When the interface between Pd5B2 and GaN(10-10) is calculated with DFT (r2SCAN), the interface energy is 1.37 J/m².
When CB electrons in HgGeS [P3m1] is calculated with HSE06 + SOC, the Seebeck coefficient at 300 K (doping 1e+18 per cm³) is -425 μV/K, the Seebeck coefficient at 300 K (doping 1e+19 per cm³) is -232 μV/K and the Seebeck coefficient at 300 K (doping 1e+20 per cm³) is -79 μV/K.
When Sr2Pd4GeBi3 [P-4m2] is calculated with DFT (r2SCAN), the states at the Fermi level per eV per atom of its element (Sr 4d) is 0.42, the states at the Fermi level per eV per atom of its element (Pd 4d) is 0.34, the states at the Fermi level per eV per atom of its element (Ge 4s) is 0.12, the states at the Fermi level per eV per atom of its element (Ge 4p) is 0.52, the states at the Fermi level per eV per atom of its element (Bi 6s) is 0.048 and the states at the Fermi level per eV per atom of its element (Bi 6p) is 0.61.
When AlCl2F [Immm] is calculated with r2SCAN+rVV10, the layer strain when freed is 0.0 %, the layer spacing in the crystal is 5.94 Å and the shortest contact between layers is 3.68 Å.
When ZnFeSnO4 (zinc iron tin oxide) [P4122] is calculated with hybrid DFT (HSE06), the calculated band gap is 1.13 eV.
When the (110) surface plane of Co2P2O7 [C2/m] (15.0 Å thick layer) is calculated with HSE12, the magnetic moment is 0.55 μB per atom.
We ran r2SCAN+rVV10 on the (10-10) surface of EuIn2P2 [P63/mmc] (ending in In (out of InP) over P (out of InP) and Eu) and found that its work function is 3.34 eV.
When Ba2HgO2Br2 [C2/m] is calculated with r2SCAN+rVV10, the elastic constant (C46) is 1.0 GPa.
We ran DFT (PBEsol) on CsSnSb (cesium tin antimonide) [R3m] and found that its lowest optical phonon at the zone centre (negative if imaginary) is 49.71 cm⁻¹.
When ZnAu2O4 (zinc gold oxide) [I41/a] is calculated with r2SCAN + SOC, the undoped conductivity over relaxation time (a, 900 K) is 0.0017 ×10¹⁸ per Ω m s and the undoped conductivity over relaxation time (c, 900 K) is 0.00043 ×10¹⁸ per Ω m s.
When Na6ZnBr6Cl2 [Fm-3m] is calculated with r2SCAN+rVV10, the electrons per atom (filled shells, Zn 3d) is 10, the band centre from the valence band top (filled shells, Zn 3d) is -5.10 eV, the electrons per atom (filled shells, Br 4p) is 5.7, the band centre from the valence band top (filled shells, Br 4p) is -1.08 eV, the electrons per atom (filled shells, Cl 3p) is 5.8 and the band centre from the valence band top (filled shells, Cl 3p) is -1.22 eV.
When MnInTiTe3 (manganese indium titanium telluride) [P21/m] is calculated with r2SCAN+rVV10, the mean Bader basin volume (Mn) is 14.3 Å³, the mean Bader basin volume (In) is 27.1 Å³, the mean Bader basin volume (Ti) is 12.3 Å³ and the mean Bader basin volume (Te) is 36.5 Å³.